First-principles data

Hf3Mn4Nb (#47); DFT-PBEsol; cell volume 118.0 Å³; number of formula units Z 1; volume per atom 14.75 Å³
CuNb2Sb3 (#115); WC; cell volume V 116.1 Å³; number of formula units Z 1; volume per atom 19.34 Å³
Cl6CsGeTl (#149); DFT-PBEsol; unit cell volume 309.9 Å³; number of formula units Z 1
spinel GeMg2O4; WC; volume of the unit cell (56 atoms) 575.8 Å³
D022 TaAl3 (I4/mmm); SevenNet-0 (machine-learned potential); volume of the unit cell 127.9 Å³; number of formula units Z 2
CaZrPb2O6 (F-43m); SevenNet-l3i5 (machine-learned potential); unit-cell volume 603.1 Å³; number of formula units Z 4; volume per atom 15.08 Å³
SSe2TeZn4 (#6); Stillinger-Weber (force field); unit cell volume 188.6 Å³; number of formula units Z 1
As3Ga2In2N (#160); DFT (r2SCAN); cell volume (hexagonal axes) 542.7 Å³; number of formula units Z 3; volume per atom 22.61 Å³
Li2Ni15Tb2 (#166); DFT (r2SCAN); cell volume (hexagonal axes, Z = 3) 704.5 Å³
CoFeSi4 (#166); DFT (r2SCAN); cell volume (hexagonal axes) 227.0 Å³; number of atoms in the cell 18
B4MoTi (#47); MACE-MPA-0 (machine-learned potential); unit-cell volume (Z = 1) 51.91 Å³
AgAu31S16 (R-3m); B3LYP; conventional cell volume (hexagonal axes, 144 atoms) 3793 Å³; volume per atom 26.34 Å³
Au4Ba2GeSb3 (#115); r2SCAN+rVV10; unit cell volume (Z = 1) 253.4 Å³
S2Zr (#137); SevenNet-l3i5 (machine-learned potential); conventional cell volume 128.1 Å³; number of formula units Z 2
Ca2IOsSi (#160); DFT (r2SCAN); cell volume (hexagonal axes) 386.6 Å³; number of formula units Z 3
LaLi2Se4Y (#10); PET-MAD-S 1.6 (machine-learned potential); volume of the conventional unit cell 195.6 Å³; number of formula units Z 1